| Formula | Symmetry | Theory | Formation enthalpy [eV per atom] |
|---|---|---|---|
| In₃PtNi₂ | No. 65 | r2SCAN | -0.4 |
| KMg2Zn2As3 | R-3m | r2SCAN | -0.6 |